First-principles data

HfTi5In2 (space group I4/mmm) by DFT-r2SCAN => average QTAIM atomic volume of Hf 23.3 Å^3, average QTAIM atomic volume of Ti 15.3 Å^3, average QTAIM atomic volume of In 25.8 Å^3
Cr2 Cs1 Ga1 O8 (space group P3̄m1, no. 164) by DFT-r2SCAN => average QTAIM atomic volume of Cs 34.4 Å^3, average QTAIM atomic volume of Ga 6.7 Å^3, average QTAIM atomic volume of Cr 7.3 Å^3, average QTAIM atomic volume of O 16.8 Å^3
Cl5 Cu1 Pu1 Rb1 (space group C2/c, no. 15) by r2SCAN+U => average QTAIM atomic volume of Rb 29.4 Å^3, average QTAIM atomic volume of Cu 15.4 Å^3, average QTAIM atomic volume of Pu 20.7 Å^3, average QTAIM atomic volume of Cl 34.4 Å^3
Co1 Y6 Zn5 (space group Immm, no. 71) by DFT-r2SCAN => average QTAIM atomic volume of Y 17.3 Å^3, average QTAIM atomic volume of Co 26.7 Å^3, average QTAIM atomic volume of Zn 26.9 Å^3
Sm2MoO6 (space group C2/c) by DFT-r2SCAN => average QTAIM atomic volume of Sm 15.0 Å^3, average QTAIM atomic volume of Mo 9.4 Å^3, average QTAIM atomic volume of O 13.7 Å^3
Cr1 Fe2 (space group I4/mmm, no. 139) by DFT-r2SCAN => average QTAIM atomic volume of Cr 11.1 Å^3, average QTAIM atomic volume of Fe 12.1 Å^3
InHF (space group C2/m) by r2SCAN+rVV10 => average QTAIM atomic volume of In 25.7 Å^3, average QTAIM atomic volume of H 6.6 Å^3, average QTAIM atomic volume of F 14.2 Å^3
As1 Ga1 Sn1 Sr2 (space group P2₁/m, no. 11) by r2SCAN+rVV10 => average QTAIM atomic volume of Sr 21.6 Å^3, average QTAIM atomic volume of Ga 25.7 Å^3, average QTAIM atomic volume of Sn 48.7 Å^3, average QTAIM atomic volume of As 38.2 Å^3